Calculated properties

MgHf4Zr5 (P4/mmm); r²SCAN; D(E_F): 1.16 per eV per atom
WMo5Al2 (P-4m2); rVV10; density of states within about 0.4 eV of the Fermi energy: 0.439 states/eV per atom
DyAl3(BO3)4 (R32), holes; r²SCAN + spin-orbit coupling (remark: The holes are so heavy that they may hop rather than move in bands, which the calculation assumes); thermopower at 900 K for a doping level of 1e+18 cm⁻³: 959 μV K⁻¹; thermopower at 900 K for a doping level of 1e+19 cm⁻³: 761 μV K⁻¹; thermopower at 900 K for a doping level of 1e+20 cm⁻³: 563 μV K⁻¹; thermopower at 900 K for a doping level of 1e+21 cm⁻³: 367 μV K⁻¹
C12H8FeN10 (001) (C2/m), terminated by H over N, from the bulk band edges; r²SCAN+rVV10; surface electron affinity χ: 3.1 eV